{"compound": "FeCoPt", "space_group": "#107", "method": "MACE-MPA-0 (machine-learned potential)", "unit-cell volume [Å³]": 78.78, "number of atoms in the cell": 6}
{"compound": "PdSn6", "space_group": "P4/mmm", "method": "HSE12s+SOC", "unit-cell volume (Z = 1) [Å³]": 177.4}